Computed values

chalcopyrite lithium gallium selenide was studied in WC, where its cell volume (Z = 4) equals 373.8 Å³.

Within optB88-vdW, CuMo3 (Immm, orthorhombic) is found to have a volume of the conventional unit cell (8 atoms) of 120.7 Å³.